{"formula": "TiMnFeAl", "sg": "F-43m, #216", "xc": "DFT (r2SCAN)", "magnetic moment [μB/formula unit]": 4.09}
{"formula": "BeMnSiO₄", "sg": "Pc, #7", "xc": "r²SCAN+U", "net magnetic moment [μB/formula unit]": 0.00}
{"formula": "HfSn₂", "sg": "P6₂22, #180", "xc": "DFT (r2SCAN)", "total magnetic moment [μB/formula unit]": 0.00}
{"formula": "Sr₂Cr₃O₈", "sg": "C2/m, #12", "xc": "PBE+U", "remark": "another spin order may be lower", "total spin moment per formula unit [μB]": 6.01}
{"formula": "Ba₂Cd₃Al", "sg": "Pma2, #28", "xc": "r²SCAN+rVV10", "net magnetic moment [μB per formula unit]": 0.00}
{"formula": "In₅Sn₂Bi₅", "sg": "C2/m, #12", "xc": "r²SCAN+rVV10", "net moment [μB/formula unit]": 0.00}
{"formula": "Ba3Co2O6", "sg": "I4/mmm", "xc": "DFT-PBEsol", "remark": "other calculations of this phase find no net moment", "magnetic moment [μB per formula unit]": 6.33}
{"formula": "Fe₂Co₂PtNi", "sg": "P-3m1, #164", "xc": "DFT (r2SCAN)", "remark": "another spin order may be lower", "total spin moment [μB per formula unit]": 10.82}
{"formula": "Ni₅SnO₄(BO₃)₂", "sg": "P2₁/c, #14", "xc": "r²SCAN+U", "magnetic moment [μB per formula unit]": 0.00}
{"formula": "TiNb₂O₄", "sg": "R-3m, #166", "xc": "r²SCAN+U", "net magnetic moment [μB/formula unit]": 0.00}
{"formula": "ScNiIr₂B", "sg": "P4/mbm, #127", "xc": "DFT (r2SCAN)", "net magnetic moment [μB/formula unit]": 0.94}
{"formula": "Tl₂Te", "sg": "Immm, #71", "xc": "DFT (r2SCAN)", "net moment per formula unit [μB]": 0.00}
{"formula": "TiWS", "sg": "P4/nmm", "xc": "DFT (r2SCAN)", "net magnetic moment [μB per formula unit]": 0.00}
{"formula": "V₅MnFe₄", "sg": "P4/mmm, #123", "xc": "rVV10", "remark": "another spin order may be lower", "total spin moment [μB per formula unit]": 3.11}
{"formula": "CaNp₄O₁₂", "sg": "C2/m, #12", "xc": "r²SCAN+U", "total spin moment per formula unit [μB]": 0.00}
{"formula": "PrPt6B2", "sg": "R-3m", "xc": "DFT (r2SCAN)", "remark": "4f moments left out", "net moment [μB/formula unit]": 0.00}
{"formula": "RbCrCl₃", "sg": "C2/c, #15", "xc": "vdW-DF2", "remark": "not the ground state", "net moment per formula unit [μB]": 4.0}
{"formula": "C14 HfMn₂", "sg": "P6₃/mmc, #194", "xc": "SCAN", "total magnetic moment [μB per formula unit]": 0.19}
{"formula": "double perovskite Sr₂CuOsO₆", "xc": "DFT (r2SCAN)", "magnetic moment [μB per formula unit]": 1.0}
{"formula": "Mo₁₃Se₂₅", "sg": "R3, #146", "xc": "DFT (r2SCAN)", "net magnetic moment [μB per formula unit]": 0.00}
{"formula": "BaCuO₂(O₂)", "sg": "P-1, #2", "xc": "DFT (r2SCAN)", "total spin moment [μB per formula unit]": 0.00}
{"formula": "Sm₆CrO₁₂", "sg": "R-3, #148", "xc": "DFT (r2SCAN)", "remark": "4f moments left out", "net magnetic moment [μB/formula unit]": 0.00}
{"formula": "TlRu(PO₄)₂", "sg": "R-3, #148", "xc": "DFT (r2SCAN)", "total magnetic moment per formula unit [Bohr magnetons]": 0.00}
{"formula": "Bi₂O₂(SO₃)", "sg": "P1, #1", "xc": "r²SCAN+rVV10", "total spin moment [μB per formula unit]": 0.00}